Calculated properties

At the BEEF-vdW level, Sn1 Te2 Zn1 [R-3m] shows a volume of the conventional unit cell (hexagonal axes) of 700.2 Å³, a number of formula units Z of 6 and a volume per atom of 29.18 Å³.
According to r2SCAN+D3(BJ)-ATM, silver tetraiodomercurate [P-42m] has a unit cell volume of 261.1 Å³ and a number of atoms in the cell of 7.
At the r²SCAN level, In2 La8 Sc1 [Immm] shows a cell volume (22 atoms) of 754.8 Å³.
According to r²SCAN, Al1 Ge2 La1 [Cmcm] has a cell volume of 361.0 Å³ and a number of formula units Z of 4.
At the r²SCAN level, Hf1 V1 W1 [P4/nmm] shows a unit cell volume (6 atoms) of 101.7 Å³.
At the r²SCAN level, Cu1 La3 Mg3 Ni2 [P-62m] shows a conventional cell volume of 203.8 Å³, a number of atoms in the cell of 9 and a volume per atom of 22.65 Å³.
At the PET-MAD-S 1.6 (machine-learned potential) level, GeSi4C5 [I-4m2] shows a volume of the unit cell of 213.1 Å³ and a number of formula units Z of 2.
At the r²SCAN level, antiperovskite lithium oxybromide shows a volume of the unit cell of 61.91 Å³ and a number of formula units Z of 1.
According to GGA-PBEsol, Au5Zn [P-62m] has a unit cell volume (Z = 1) of 99.13 Å³.
According to LDA, antifluorite sodium telluride has a cell volume V of 361.8 Å³, a number of atoms in the cell of 12 and a volume per atom of 30.15 Å³.
At the GGA-PBEsol level, copper(I) vanadate [I-42m] shows a volume of the unit cell (Z = 2) of 180.2 Å³.
At the r²SCAN level, Au2 Bi1 [Fd-3m] shows a volume of the conventional unit cell (24 atoms) of 517.0 Å³ and a volume per atom of 21.54 Å³.
According to r²SCAN, Ba4 Hf1 Lu4 O12 [P-3] has a volume of the conventional unit cell (21 atoms) of 331.2 Å³.
According to r²SCAN, Br6 Tl1 V1 [C2/m] has a unit cell volume of 537.7 Å³ and a number of formula units Z of 2.
At the HSE level, As2 Ni1 Sr1 Ti1 [I-4m2] shows a cell volume of 202.4 Å³ and a number of formula units Z of 2.
At the r²SCAN level, Mg2NiAl [P63/mmc] shows a unit cell volume of 132.8 Å³ and a number of atoms in the cell of 8.
At the GGA-PBEsol level, Co8Fe4AlSi3 [Pm-3m] shows a volume of the unit cell of 172.5 Å³, a number of formula units Z of 1 and a volume per atom of 10.78 Å³.
At the GGA-PBEsol level, AuAg [P4/nmm] shows a volume of the unit cell of 67.79 Å³, a number of atoms in the cell of 4 and a volume per atom of 16.95 Å³.
At the r²SCAN level, As1 Mn1 Ni1 [P-62m] shows a volume of the unit cell of 123.1 Å³ and a number of formula units Z of 3.
According to GGA-PBE, Ag1 Ta1 W3 [Cm] has a unit cell volume (Z = 2) of 166.5 Å³.
According to r²SCAN, Ca1 I4 In2 [C2/m] has a conventional cell volume (Z = 2) of 586.8 Å³.
At the r2SCAN+U level, Co1 Nb2 O9 Sr3 [C2/m] shows a cell volume of 387.6 Å³ and a number of atoms in the cell of 30.
At the SevenNet-l3i5 (machine-learned potential) level, Cr1 Mo1 N2 [P-3m1] shows a cell volume V of 37.90 Å³ and a number of formula units Z of 1.
According to r2SCAN+rVV10, boron oxide [P21] has a unit cell volume (20 atoms) of 177.4 Å³.
According to AM05, Au2 Sc3 Sn3 [P-62m] has a conventional cell volume of 165.8 Å³ and a number of atoms in the cell of 8.
According to GGA-PBEsol, Mo1 N1 Ta1 [P4/nmm] has a unit-cell volume of 72.99 Å³ and a number of atoms in the cell of 6.
According to r²SCAN, O9 Sr4 Ta2 [P-3c1] has a volume of the unit cell (30 atoms) of 458.1 Å³ and a volume per atom of 15.27 Å³.
At the r²SCAN level, U2Zr [P6/mmm] shows a unit cell volume (3 atoms) of 61.58 Å³.
At the r²SCAN level, C1 Ge3 Sr2 Th3 [P63/mcm] shows a unit cell volume of 469.6 Å³ and a number of atoms in the cell of 18.
At the r²SCAN level, TiBeC [P4/nmm] shows a volume of the unit cell (Z = 2) of 51.72 Å³.
At the r²SCAN level, Al1 In2 P2 Sb1 [P-3m1] shows a cell volume (Z = 1) of 128.9 Å³.
According to r²SCAN, F2 Nb1 O2 Rb1 [Pc] has a unit cell volume of 191.2 Å³, a number of formula units Z of 2 and a volume per atom of 15.93 Å³.